formula  symmetry  functional  remark  Debye temperature θ_D [K]  minimum lattice thermal conductivity [W/(m K)]
Nb2VFe  P4/mmm  r2SCAN  metallic, and in good metals electrons carry most of the heat  364  1.0